First-principles data

* hexagonal BiHf$_4$SbP$_2$ [P$\bar{6}$m2]: DFT (r2SCAN) calculated band-gap energy (incl. SOC) 0.00 eV
* BeSSe (Se fraction 0.246) [F$\bar{4}$3m], substitutionally disordered alloy: hybrid DFT (HSE06) calculated band-gap energy (incl. SOC) 3.75 eV, calculated band gap bowing parameter 0.62 eV, E$_g$ bowing b including spin-orbit effects 0.71 eV
* hexagonal InIrGd [P$\bar{6}$2m]: DFT (r2SCAN) calculated band-gap energy (incl. SOC) 0.00 eV
* Ba$_3$VPO$_8$ [R$\bar{3}$m], substitutionally disordered alloy: hybrid DFT (HSE06) calculated band-gap energy (incl. SOC) 5.34 eV
* monoclinic BiAg$_3$Te$_4$ [C2/m]: hybrid DFT (HSE06) calculated band-gap energy (incl. SOC) 0.00 eV
* hexagonal Co$_{12}$Hf$_2$B$_7$ [P$\bar{6}$]: DFT (r2SCAN) calculated band-gap energy (incl. SOC) 0.00 eV
* tetragonal Ga$_{10}$Hf$_{11}$ [I4/mmm]: DFT (r2SCAN) calculated band-gap energy (incl. SOC) 0.00 eV
* monoclinic IrBa$_8$F$_2$ [C2/m]: r²SCAN+rVV10 calculated band-gap energy (incl. SOC) 0.00 eV
* tetragonal SnSc$_2$Te [I4$_1$/amd]: hybrid DFT (HSE06) calculated band-gap energy (incl. SOC) 0.00 eV
* cubic Pt$_2$AgSe$_4$ [Fd$\bar{3}$m]: DFT (r2SCAN) calculated band-gap energy (incl. SOC) 0.00 eV
* hexagonal PtLaAs [P6$_3$/mmc]: hybrid DFT (HSE06) calculated band-gap energy (incl. SOC) 0.00 eV
* orthorhombic IrZrSc [Pnma]: DFT (r2SCAN) calculated band-gap energy (incl. SOC) 0.00 eV
* orthorhombic Au$_5$Cu$_6$Pd [Immm]: DFT (r2SCAN) calculated band-gap energy (incl. SOC) 0.00 eV
* tetragonal Pt$_2$RhTa [P4/mmm]: DFT (r2SCAN) calculated band-gap energy (incl. SOC) 0.00 eV
* (Ga$_{0.625}$B$_{0.375}$)$_2$Se$_3$ [Cc], substitutionally disordered alloy: hybrid DFT (HSE06) calculated band-gap energy (incl. SOC) 2.05 eV
* HfSe$_{0.333}$S$_{2.667}$ [P2$_1$/m], substitutionally disordered alloy: hybrid DFT (HSE06) calculated band-gap energy (incl. SOC) 1.89 eV, calculated direct gap E$_g$^dir 1.97 eV, calculated band gap bowing parameter 0.27 eV
* hexagonal PbAgLu [P$\bar{6}$2m]: DFT (r2SCAN) calculated band-gap energy (incl. SOC) 0.00 eV
* rhombohedral ordered Cs$_{0.5}$Rb$_{0.375}$Na$_{0.125}$F [R$\bar{3}$m]: hybrid DFT (HSE06) calculated band-gap energy (incl. SOC) 7.26 eV
* cubic Pt$_2$Nd [Fd$\bar{3}$m]: DFT (r2SCAN) (remark: 4f levels left out) calculated band-gap energy (incl. SOC) 0.00 eV
* Sr2CdPtO6 [P21/c]: DFT (r2SCAN) calculated band-gap energy (incl. SOC) 0.00 eV
* tetragonal PdRhLaSbAs [P4/nmm]: hybrid DFT (HSE06) calculated band-gap energy (incl. SOC) 0.00 eV
* BaSi$_{0.5}$Ge$_{0.5}$O$_3$ [P2$_1$2$_1$2$_1$], substitutionally disordered alloy: hybrid DFT (HSE06) calculated band-gap energy (incl. SOC) 5.76 eV, calculated direct gap E$_g$^dir 5.92 eV, calculated band gap bowing parameter 0.72 eV
* AgIn0.75Al0.25Te2 [I-42d], random alloy: hybrid DFT (HSE06) calculated band-gap energy (incl. SOC) 1.03 eV, calculated band gap bowing parameter 0.31 eV
* rhombohedral BiHo$_3$K$_4$Te$_8$ [R$\bar{3}$m]: hybrid DFT (HSE06) (remark: 4f levels left out) calculated band-gap energy (incl. SOC) 1.73 eV